BiSr2BaNa3Sb2 (Amm2) | r2SCAN+rVV10 | mh* (∥ a): 0.23 m_e | hole effective mass along [010]: 1.6 m_e | hole effective mass along [001]: 1.9 m_e